DFT results

Formula; Space group; Functional; Gap slope with pressure [meV/GPa]; Calculated gap slope with log volume [eV]; Calculated least direct gap slope with log volume [eV]; Hydrostatic bulk modulus [GPa]
YAuOTe; Cmme; r²SCAN; -21.7; 1.79; 2.87; 82.6